First-principles data

With r2SCAN, we obtain for Pt₃Rh₃Mn₂ (space group #47) a mean Bader charge (Mn) of 1.04 e, a mean Bader charge (Rh) of -0.15 e and a mean Bader charge (Pt) of -0.55 e.